Computed values

When SrLa(AsO4)2 in I-4 is calculated with DFT (r2SCAN), the theoretical whole band gap of the insulating spin is 5.31 eV.

We ran DFT (r2SCAN) on ZnNaRb2F6 in Fm-3m, no. 225 and found that its theoretical whole band gap of the insulating spin is 7.60 eV.

We ran r2SCAN+rVV10 on Pu3K2S6 in C2/m, no. 12 and found that its theoretical whole band gap of the insulating spin is 3.34 eV.

When KCr2ThO8 in C2 is calculated with r2SCAN+U, the theoretical whole band gap of the insulating spin is 3.35 eV.

We ran r2SCAN+rVV10 on KCaCu2Cl6 in P-1 and found that its theoretical whole band gap of the insulating spin is 4.41 eV.